We ran r2SCAN on NdPd2Ge in Pnma and found that its unscreened plasma energy of free electrons is 2.30 eV, its least unscreened plasma energy over polarisations is 1.73 eV, its lowest plasmon is 12.45 eV, its plasmonic quality −ε1/ε2 at 633 nm is 0.01, its sunlight absorbed by an opaque piece is 46 % and its daylight through a 10 nm film is 24 %.
When Ir3Zn7 in C2/m is calculated with r2SCAN, the unscreened plasma energy of free electrons is 4.90 eV, the least unscreened plasma energy over polarisations is 3.95 eV, the lowest plasmon is 15.96 eV, the plasmonic quality −ε1/ε2 at 633 nm is 0.28, the sunlight absorbed by an opaque piece is 41 % and the daylight through a 10 nm film is 32 %.
We ran r2SCAN on NiRhCuSb in F-43m and found that its unscreened plasma energy of free electrons is 6.21 eV, its lowest plasmon is 19.38 eV, its plasmonic quality −ε1/ε2 at 633 nm is 0.18, its sunlight absorbed by an opaque piece is 42 %, its daylight through a 10 nm film is 41 % and its mean interband ε2 from 800 to 2500 nm is 11.
When Heusler YAu2In in Fm-3m is calculated with r2SCAN, the unscreened plasma energy of free electrons is 6.39 eV, the lowest plasmon is 12.13 eV, the plasmonic quality −ε1/ε2 at 633 nm is 1.6, the sunlight absorbed by an opaque piece is 28 %, the daylight through a 10 nm film is 38 % and the mean interband ε2 from 800 to 2500 nm is 40.